Computed values

crystal & space group & system & theory & remark & result \\
\hline
NbCoPd & Cmcm, No. 63 & - & r²SCAN & metallic, and in good metals electrons carry most of the heat & bulk over shear modulus 2.84; longitudinal sound speed 5.35 km/s; transverse sound speed 2.62 km/s; mean sound speed 2.94 km/s; Debye temperature 360 K; minimum lattice thermal conductivity 0.99 W/(m K) \\
CsCl-type TiOs & - & - & r²SCAN & - & resistivity rise at 300 K 0.40 % per K; resistivity at 77 K 0.42 μΩ cm; resistivity of 8nm wire along best of three axes at 300 K 29 μΩ cm; current weighted mean free path at 300 K 60 nm; Drude lifetime at 300 K 64 fs; electronic thermal conductivity by Wiedemann Franz at 300 K 170 W/(m K) \\
Ge3Sn11 & R3m & - & GFN1-xTB (tight binding) & - & volume 31.6 Å³/atom \\
K$_4$IrO$_5$ & I4, No. 79 & - & r²SCAN & - & electron density of states mass 3.4 m_e; effective density of conduction states at 300 K 1.6e+20 per cm³; distance to the next conduction band of its spin 0.14 eV; hole mass 27 m_e; hole density of states mass 20 m_e; effective density of valence states at 300 K 2.2e+21 per cm³ \\
olivine-type NaTmGeO$_4$ & - & at 600 K & r²SCAN & - & frequency below which heat is carried in 100 nm grains (50%) 65 cm-1; frequency below which heat is carried in 100 nm grains (90%) 203 cm-1 \\
CuAlCl4 & Pna21 & - & r²SCAN and r²SCAN+rVV10 & signs depend on the cell's orientation & ions' part of the Pockels coefficient (r33) -1.47 pm/V; ions' part of the Pockels coefficient (r23) 0.97 pm/V; ions' part of the Pockels coefficient (r51) 0.80 pm/V; ions' part of the Pockels coefficient (r13) 0.67 pm/V; ions' part of the Pockels coefficient (r42) 0.70 pm/V \\
Zr6ZnGa5 & Immm & - & r²SCAN & - & nearest neighbours (Zr–Ga) 2.91 Å; nearest neighbours (Zr–Zn) 2.95 Å \\
(11$\bar{2}$0) Ti$_2$Mn$_4$Al$_3$ surface & P$\bar{3}$m1, No. 164 & - & r²SCAN & - & work function 4.24 eV \\